Simulation summary

ZrPd6Zn (space group P4/mmm, no. 123) by DFT-r2SCAN -> CIELAB lightness L* 82, a* -1, b* value 3, CIELAB chroma 3
SrPdZn2In (space group Imm2, no. 44) by DFT-r2SCAN -> CIELAB lightness L* 90, a* -1, b* value 10, CIELAB chroma 10
Y2InAs (space group R-3m) by r2SCAN+rVV10 -> CIELAB lightness L* 71, a* 0.00, b* value 2, CIELAB chroma 2
TiPd6Te (space group P4/mmm, no. 123) by DFT-r2SCAN -> CIELAB lightness L* 81, a* 1, b* value 1, CIELAB chroma 2